[SevenNet-l3i5 (machine-learned potential)] RbLi2As in Fm-3m: unit-cell volume (16 atoms) = 364.4 Å³
[PET-MAD-S 1.6 (machine-learned potential)] Pt2Nb in I4/mmm, #139: unit-cell volume = 97.55 Å³, number of atoms in the cell = 6, volume per atom = 16.26 Å³
[GGA-PBEsol] D022 Al3Ti: unit-cell volume (Z = 2) = 124.5 Å³, volume per atom = 15.57 Å³
[r²SCAN] Ni3PtFe3 in I4mm, #107: unit-cell volume = 167.8 Å³, number of atoms in the cell = 14, volume per atom = 11.99 Å³
[EAM (force field)] L21-AlNi2Ti: unit-cell volume = 222.7 Å³, number of atoms in the cell = 16, volume per atom = 13.92 Å³
[HSE] Sn2BO3Br in P321, #150: unit-cell volume = 137.9 Å³, number of atoms in the cell = 7
[GFN1-xTB (tight binding)] Ti3TeO5 in P31m (remark: doubtful: it relaxed to a cell whose proportions differ from the given one's by over 8%): unit-cell volume = 117.0 Å³, number of formula units Z = 1
[MACE-MPA-0 (machine-learned potential)] YMnAs2 in P4/nmm: unit-cell volume = 152.3 Å³, number of atoms in the cell = 8
[r2SCAN+U] VNpSr2O6 in P2_1/c, #14: unit-cell volume = 272.4 Å³, number of formula units Z = 2, volume per atom = 13.62 Å³
[PET-OMAD-S+D3(BJ) (machine-learned potential)] Ga2PSb in I-42d: unit-cell volume = 368.4 Å³, number of formula units Z = 4, volume per atom = 23.03 Å³
[r²SCAN] Cr3Se2S2 in C2/m, #12: unit-cell volume = 264.2 Å³, number of atoms in the cell = 14, volume per atom = 18.87 Å³
[CHGNet 0.3.0 (machine-learned potential)] Mn in P4_132, #213: unit-cell volume (20 atoms) = 219.4 Å³
[r2SCANh] cubic perovskite HfSrO3: unit-cell volume (5 atoms) = 69.50 Å³
[GGA-PBEsol] TiGe2O6 in C222: unit-cell volume (Z = 2) = 318.5 Å³
[DFT-LDA] SnSr2I6 in C2/m, #12: unit-cell volume (Z = 2) = 724.3 Å³
[PET-OMat-S (machine-learned potential)] BiPtBa in P2_13, #198: unit-cell volume (Z = 4) = 398.4 Å³
[r²SCAN] Zr5Si3P in P6_3/mcm, #193: unit-cell volume (18 atoms) = 329.4 Å³, volume per atom = 18.30 Å³
[GGA-PBE] FeAgO2 in Cmcm, #63: unit-cell volume = 202.7 Å³, number of formula units Z = 4
[r²SCAN] Bi2PtCs6 in R-3m, #166: unit-cell volume (hexagonal axes, 27 atoms) = 1290 Å³
[PET-OMAD-S (machine-learned potential)] BiSbO4 in P-4m2, #115: unit-cell volume (6 atoms) = 76.16 Å³
[r²SCAN] TaSiN3 in C2/c, #15: unit-cell volume = 429.6 Å³, number of formula units Z = 8
[r2SCAN+rVV10] Cl2O6 in P1, #1: unit-cell volume = 117.0 Å³, number of formula units Z = 1
[GGA-PBEsol] rock-salt AlN: unit-cell volume = 66.76 Å³, number of atoms in the cell = 8, volume per atom = 8.345 Å³
[GGA-PBE] Ti2CN in P4/mmm, #123: unit-cell volume (Z = 1) = 39.40 Å³
[r2SCAN+rVV10] Zn2Mo2C in P-3m1, #164: unit-cell volume = 66.85 Å³, number of atoms in the cell = 5
[r²SCAN] MoTaCN in P3m1, #156: unit-cell volume = 42.73 Å³, number of atoms in the cell = 4
[r2SCAN+rVV10] Cu3HgPd in C2/c, #15: unit-cell volume = 274.5 Å³, number of atoms in the cell = 20
[BEEF-vdW] In2Y2Se3S3 in Cm, #8: unit-cell volume = 580.9 Å³, number of atoms in the cell = 20
[PET-OMAD-S (machine-learned potential)] Ge4SnC3 in P3m1, #156: unit-cell volume (Z = 1) = 124.3 Å³, volume per atom = 15.54 Å³
[PET-OMAD-S (machine-learned potential)] AlZn2Ca in R-3m, #166: unit-cell volume (hexagonal axes) = 242.8 Å³, number of formula units Z = 3, volume per atom = 20.23 Å³
[HSE] CuGe2As3 in Cm: unit-cell volume (Z = 2) = 265.2 Å³
[PET-MAD-S 1.6 (machine-learned potential)] Y3ScAl4Ge4 in Cm: unit-cell volume (Z = 2) = 473.4 Å³, volume per atom = 19.72 Å³